AlB2-type ScZn2 was studied in DFT-LDA, where its volume of the conventional unit cell equals 47.98 Å³ and its number of atoms in the cell equals 3. Pt3NiO4 (space group R-3) was studied in PBE+U, where its cell volume V (hexagonal axes, Z = 6) equals 567.4 Å³. MgRhIn4 (space group I4/mcm) was studied in r²SCAN, where its unit cell volume (24 atoms) equals 519.4 Å³ and its volume per atom equals 21.64 Å³. Within r²SCAN+rVV10, Rb2AgFeCl6 (space group R-3m) is found to have a unit-cell volume (hexagonal axes, Z = 6) of 1566 Å³.